compound & space group & system & theory & remark & E_vac − EF [eV] \\
\hline
NiV₈ & I4/mmm, #139 & (100) surface, 17.4 Å film & hybrid DFT (HSE06) & doubtful: the cells may be in different spin or electronic states, so their differences needn't come from the stated change & 3.88 \\
Zn₇Ag₆ & R3̄m, #166 & (011̄8) surface & DFT (r2SCAN) & - & 4.32 \\
Mo₂VTiN₄ & P6̄m2, #187 & (112̄0) surface, 7.0 Å film & DFT-PBEsol & - & 3.91 \\
Zr₈ZnN₄ & I4/m, #87 & (310) surface & DFT-PBEsol & - & 3.62 \\
SrPd2Si2 & I4/mmm & (001) surface, ending in half a plane of Sr over Si & DFT (r2SCAN) & - & 1.62 \\
MoPt & Pmma & (001) surface, ending in Pt over Mo & DFT (r2SCAN) & - & 5.15 \\
Zn₈PdCa₃ & C2/m, #12 & (100) surface, 13.1 Å film & r2SCAN+D3(BJ)-ATM & - & 3.28 \\
Al₂Sr₃Ge₄ & C2/m, #12 & (201̄) surface, outermost layer Ge, subsurface Al & DFT (r2SCAN) & - & 3.92 \\
MnScGe & P6̄2m, #189 & (101̄0) surface, 22.6 Å film & hybrid DFT (HSE06) & doubtful & 3.26 \\
TaTi₃C₂N₂ & R3̄m, #166 & (112̄0) surface, 6.1 Å film & hybrid DFT (HSE06) & - & 3.75 \\
Y4Rh9Ge5 & R-3m & (0001) surface, ending in Ge over Y & DFT (r2SCAN) & - & 3.63 \\
MnMg₂SrN₄ & Pmn2₁, #31 & (100) surface, outermost layer a half layer of N, subsurface SrMnN₂ & DFT (r2SCAN) & - & 3.67 \\
Pt₄CoFe₃ & P4/mmm, #123 & (110) surface, 7.6 Å film & DFT (r2SCAN) & - & 4.93 \\
SnIn₄Te₅ & I4/mmm, #139 & (001) surface, 15.5 Å film & DFT (r2SCAN) & doubtful & 4.50 \\
V5B6 & Pmma & (110) surface & DFT (r2SCAN) & - & 4.66 \\
Rh₃LaSi₂ & P6/mmm, #191 & (101̄0) surface, outermost layer Si, subsurface 2 Rh & DFT (r2SCAN) & - & 4.72 \\
MgRhPdZn & F-43m & (110) surface, 8.6 Å film & DFT-PBEsol & - & 4.41 \\
Zn₂RhBa & R3m, #160 & (112̄0) surface, 6.5 Å film & DFT-PBEsol & - & 3.08 \\
InNi₅P & P4/mmm, #123 & (101) surface, outermost layer Ni, subsurface Ni and InP & DFT (r2SCAN) & - & 4.42 \\
Fe2CoPt & P4/mmm & (103) surface & DFT (r2SCAN) & - & 4.60 \\
La2Co3 & Cmce & (001) surface, ending in half a plane of Co over La & DFT (r2SCAN) & - & 2.38 \\
Sr14Al8Ge3 & R-3 & (10-11) surface, ending in Sr2Al (out of Sr3Al2) over Al & DFT (r2SCAN) & - & 2.79 \\
Zn₂Ir₂B & Cmcm, #63 & (001) surface, outermost layer Ir₂ZnB, subsurface Zn & DFT (r2SCAN) & - & 4.84 \\
ZnMgY & P6̄2m, #189 & (101̄0) surface, outermost layer Y, subsurface Zn & DFT (r2SCAN) & - & 3.12 \\